intermetallic Y₂Ni₃RuGa₄ (P-4m2) / r2SCAN / N(EF): 0.49 per eV per atom
intermetallic Rh₃Al₄ (R-3m) / r2SCAN / closest Rh–Al contact distance: 2.50 angstrom